Computed values

GGA-PBE gives KTaO3 [Cmcm] a conventional cell volume (20 atoms) of 411.8 Å³.

r²SCAN gives RhAu [I4₁/amd] a unit cell volume (Z = 4) of 125.9 Å³.

rVV10 gives Ti₂InSi [P4/mmm] a cell volume V of 68.01 Å³ and a number of formula units Z of 1.

PET-OMat-S (machine-learned potential) predicts that Ta₈V [I4/mmm] has a volume of the conventional unit cell of 320.3 Å³, a number of formula units Z of 2 and a volume per atom of 17.80 Å³.

HSE06 predicts that Ca₂Al₂SiGeO₈F₂ [C2] has a cell volume of 356.6 Å³ and a number of formula units Z of 2.

GGA-PBE gives perovskite Ti₃AlC a unit cell volume of 72.99 Å³ and a number of formula units Z of 1.

GGA-PBEsol predicts that ScV3O6 [R3] has a unit cell volume (hexagonal axes, 30 atoms) of 305.5 Å³.

N12 gives La₄BiAsSb₂ [P2/m] a unit cell volume (Z = 1) of 261.8 Å³ and a volume per atom of 32.73 Å³.